Within r2SCAN meta-GGA, BaPtAl9 [P63/mmc] is found to have an energy above the convex hull of 7 meV/atom, a crystal binding energy relative to isolated atoms of 4.03 eV atom⁻¹, an electronic density of states at the Fermi level N(E_F) of 0.25 per eV per atom, an unenhanced Sommerfeld coefficient γ of 6.6 mJ/(mol K²), a ρ_calc of 4.53 g/cc and an energy of formation including the spin-orbit interaction of -0.385 eV atom⁻¹.

Within r2SCAN meta-GGA, La6FeCoSn2 [I4mm] is found to have an energy above the convex hull of 82 meV/atom, a crystal binding energy relative to isolated atoms of 4.36 eV atom⁻¹, an electronic density of states at the Fermi level N(E_F) of 0.58 per eV per atom, an unenhanced Sommerfeld coefficient γ of 13.6 mJ/(mol K²), a ρ_calc of 6.76 g/cc and an energy of formation including the spin-orbit interaction of -0.406 eV atom⁻¹.

PtTeS [P3m1] was studied in r2SCAN+rVV10, where its energy above the convex hull equals 54 meV/atom, its crystal binding energy relative to isolated atoms equals 4.28 eV atom⁻¹, its electronic density of states at the Fermi level N(E_F) equals 0.22 per eV per atom, its unenhanced Sommerfeld coefficient γ equals 1.59 mJ/(mol K²), its ρ_calc equals 9.37 g/cc and its energy of formation including the spin-orbit interaction equals -0.366 eV atom⁻¹.

Ca2TaIr3 [P63/mmc] was studied in r2SCAN meta-GGA, where its energy above the convex hull equals 0.0 meV/atom, its crystal binding energy relative to isolated atoms equals 6.20 eV atom⁻¹, its electronic density of states at the Fermi level N(E_F) equals 0.51 per eV per atom, its unenhanced Sommerfeld coefficient γ equals 7.14 mJ/(mol K²), its ρ_calc equals 12.48 g/cc and its energy of formation including the spin-orbit interaction equals -0.615 eV atom⁻¹.

Y₅Co₂Pt [I4/mcm, tetragonal] was studied in r2SCAN meta-GGA, where its energy above the convex hull equals 40 meV/atom, its crystal binding energy relative to isolated atoms equals 4.86 eV atom⁻¹, its electronic density of states at the Fermi level N(E_F) equals 0.80 per eV per atom, its unenhanced Sommerfeld coefficient γ equals 15.20 mJ/(mol K²), its ρ_calc equals 6.77 g/cc and its energy of formation including the spin-orbit interaction equals -0.396 eV atom⁻¹.

La₆Ag₅In [Cmmm, orthorhombic] was studied in r2SCAN meta-GGA, where its energy above the convex hull equals 13 meV/atom, its crystal binding energy relative to isolated atoms equals 3.68 eV atom⁻¹, its electronic density of states at the Fermi level N(E_F) equals 0.79 per eV per atom, its unenhanced Sommerfeld coefficient γ equals 22.3 mJ/(mol K²) and its ρ_calc equals 7.27 g/cc.

Fe₂Co₂Al [R3̄m, rhombohedral] was studied in r2SCAN meta-GGA, where its energy above the convex hull equals 40 meV/atom, its crystal binding energy relative to isolated atoms equals 4.76 eV atom⁻¹, its electronic density of states at the Fermi level N(E_F) equals 0.41 per eV per atom, its unenhanced Sommerfeld coefficient γ equals 4.80 mJ/(mol K²) and its ρ_calc equals 7.34 g/cc.

Within r2SCAN meta-GGA, ScMg₃In₄ [I4/mmm, tetragonal] is found to have an energy above the convex hull of 34 meV/atom, a crystal binding energy relative to isolated atoms of 2.60 eV atom⁻¹, an electronic density of states at the Fermi level N(E_F) of 0.42 per eV per atom, an unenhanced Sommerfeld coefficient γ of 8.00 mJ/(mol K²) and a ρ_calc of 5.38 g/cc.